Calculated properties

Ca5Ta4O15 (P-3c1), (0001) surface
functional: the study of adsorption in HSE06 (starting from r2SCAN's structures)
ΔE_ads(OH) at the HSE06 level: 2.15 eV